{"compound": "hexagonal ScTcC2", "space_group": "P63/mmc", "method": "r2SCAN", "cell volume V [Å³]": 85.36, "number of atoms in the cell": 8}
{"compound": "hexagonal InGaSeTe", "space_group": "P-6m2", "method": "PBE+D3(BJ)", "unit cell volume [Å³]": 234.8, "number of formula units Z": 2}
{"compound": "orthorhombic ScCoGeC", "space_group": "Pmc21", "method": "PBEsol", "unit cell volume [Å³]": 333.0, "number of formula units Z": 6, "volume per atom [Å³]": 13.88}
{"compound": "LiMnTiF6", "space_group": "P321", "method": "PBE+U", "cell volume (Z = 3) [Å³]": 324.5}
{"compound": "rhombohedral KNCO", "space_group": "R3m", "method": "r2SCAN", "unit cell volume (hexagonal axes) [Å³]": 236.8, "number of formula units Z": 3, "volume per atom [Å³]": 19.73}
{"compound": "orthorhombic Ca2Bi3", "space_group": "Immm", "method": "PET-OMat-S (machine-learned potential)", "volume of the conventional unit cell (Z = 2) [Å³]": 330.8, "volume per atom [Å³]": 33.08}
{"compound": "cubic FeBe5", "space_group": "F-43m", "method": "PBE", "cell volume V [Å³]": 197.8, "number of formula units Z": 4}
{"compound": "trigonal BaCa2MgSi2O8", "space_group": "P-3", "method": "r2SCAN", "cell volume V [Å³]": 173.5, "number of atoms in the cell": 14}
{"compound": "tetragonal CsLiHgSe2", "space_group": "I-4m2", "method": "PBEsol+D3(BJ)", "unit-cell volume [Å³]": 259.4, "number of atoms in the cell": 10}
{"compound": "triclinic Fe4Co6Pd5Pt", "space_group": "P-1", "method": "PBEsol", "cell volume V [Å³]": 199.3, "number of atoms in the cell": 16}
{"compound": "rhombohedral ScAlN2", "space_group": "R-3m", "method": "PW91", "unit cell volume (hexagonal axes) [Å³]": 119.3, "number of formula units Z": 3}
{"compound": "triclinic AuGaTe2", "space_group": "P1", "method": "SevenNet-0+D3(BJ) (machine-learned potential)", "unit cell volume [Å³]": 217.0, "number of atoms in the cell": 8}
{"compound": "hexagonal Tm5Cd3", "space_group": "P63/mcm", "method": "r2SCAN", "cell volume V (Z = 2) [Å³]": 425.6}
{"compound": "Zr4NbN4", "space_group": "I4/m", "method": "r2SCAN", "volume of the unit cell (18 atoms) [Å³]": 234.2, "volume per atom [Å³]": 13.01}
{"compound": "MgFePt6", "space_group": "P4/mmm", "method": "r2SCAN", "unit cell volume [Å³]": 119.3, "number of atoms in the cell": 8}
{"compound": "Bi5Os2O12", "space_group": "C2/m", "method": "r2SCAN", "unit cell volume (38 atoms) [Å³]": 557.8}
{"compound": "HfZrSe4", "space_group": "C2/c", "method": "r2SCAN+rVV10", "unit cell volume [Å³]": 3203, "number of formula units Z": 20, "volume per atom [Å³]": 26.69}
{"compound": "tetragonal CaSc2HfO6", "space_group": "P4/mmm", "method": "SevenNet-0 (machine-learned potential)", "cell volume V [Å³]": 126.1, "number of formula units Z": 1}
{"compound": "rhombohedral RbBO2", "space_group": "R-3c", "method": "rev-vdW-DF2", "unit cell volume (hexagonal axes, 72 atoms) [Å³]": 1151}
{"compound": "orthorhombic SiSe", "space_group": "Pnma", "method": "r2SCAN+rVV10", "volume of the unit cell (8 atoms) [Å³]": 175.1, "volume per atom [Å³]": 21.89}
{"compound": "orthorhombic BaSr3Sn2O8", "space_group": "Amm2", "method": "PBEsol", "unit cell volume (28 atoms) [Å³]": 424.7, "volume per atom [Å³]": 15.17}
{"compound": "AgGaSnO2", "space_group": "P-3m1", "method": "r2SCAN+rVV10", "unit cell volume (10 atoms) [Å³]": 142.1}
{"compound": "tetragonal CdIn2SnN4", "space_group": "I-4", "method": "r2SCAN+rVV10", "unit cell volume [Å³]": 247.4, "number of formula units Z": 2}
{"compound": "Ca4AsI5", "space_group": "C2/m", "method": "r2SCAN", "unit-cell volume (Z = 2) [Å³]": 737.4, "volume per atom [Å³]": 36.87}